First-principles data

r2SCAN+rVV10 run on monoclinic PuCa2KBr8 (space group P2/m, #10) finished: E_above_hull = 60 meV per atom, E_coh per atom = 3.82 eV atom⁻¹, density ρ = 4.05 g/cm3, DFT+SOC formation energy = -2.073 eV atom⁻¹
r2SCAN+rVV10 run on monoclinic AgSr8N2 (space group C2/m, #12) finished: E_above_hull = 137 meV per atom, E_coh per atom = 2.88 eV atom⁻¹, density ρ = 2.90 g/cm3
r²SCAN run on monoclinic NpK3O4 (space group P2/c, #13) finished: E_above_hull = 0.0 meV per atom, E_coh per atom = 4.75 eV atom⁻¹, density ρ = 4.87 g/cm3, DFT+SOC formation energy = -2.489 eV atom⁻¹
r2SCAN+U+rVV10 run on NiZrBr6 (space group P-31m) finished: E_above_hull = 35 meV per atom, density ρ = 4.45 g/cm3